cubic ordered Mg$_{0.75}$Zn$_{0.25}$Se (P$\bar{4}$3m, #215) | Boltzmann equation in r²SCAN | ratio of coherence conductivity κ$_c$ to total lattice thermal conductivity κ$_L$ at room temperature (BTE with the r2SCAN functional): 1.01 % | lattice thermal conductivity anisotropy ratio κ$_{max}$/κ$_{min}$ at room temperature (BTE, r2SCAN): 1.00 | minimum over directions of the lattice thermal conductivity κ$_l$ at room temperature from r2SCAN Boltzmann transport: 16.24 W/m·K | mean ratio of phonon line width to phonon frequency at room temperature (DFT-BTE, r2SCAN): 0.77 % | r²SCAN-calculated mean κ$_{ph}$ at room temperature: 16.2 W/m·K
tetragonal Sr-Mg-Ag compound SrMgAg$_5$ (I$\bar{4}$m2, #119), -1.5% axial strain in the [001] direction | r²SCAN | lowest zone-centre optic mode frequency (negative when imaginary): 66.44 1/cm
bcc Li(100)/hexagonal Yb$_3$Si$_5$(10$\bar{1}$0) | r²SCAN+rVV10 | work of separation W$_{sep}$: 1.69 J m⁻² | shortest interatomic distance across the interface: 2.51 Å
lacunar spinel Mo$_4$GaS$_8$ (F$\bar{4}$3m, #216), Se on the S site (3-fold site), 3.12% Se-doped | HSE06 | net spin magnetization integrated over the cell: 3.999 μB | maximum local spin moment: 0.262 μB